Formula, Space group, Method, Result
TiIrPt2, P4/mmm, rMS-RPBEl, volume of the unit cell 58.26 Å³; number of atoms in the cell 4; volume per atom 14.57 Å³
Li3InPu3S8, R-3m, DFT-r2SCAN, "unit cell volume (hexagonal axes, 45 atoms) 995.4 Å³; volume per atom 22.12 Å³"
Rb(H2SeO3)(HSeO3), #19, DFT-r2SCAN, cell volume 664.3 Å³; number of atoms in the cell 48
L12 CuPt3, -, MEAM (force field), unit cell volume (4 atoms) 57.50 Å³
Pt2CuGe, P4/mmm, DFT-r2SCAN, volume of the conventional unit cell (4 atoms) 56.84 Å³
Cs2SnS3, #12, r2SCAN+rVV10, conventional cell volume 856.6 Å³; number of atoms in the cell 24
rhodium, -, DFT-PBEsol, unit cell volume 54.53 Å³; number of atoms in the cell 4
Y2CoGa8, P4/mmm, DFT-r2SCAN, unit cell volume 195.1 Å³; number of formula units Z 1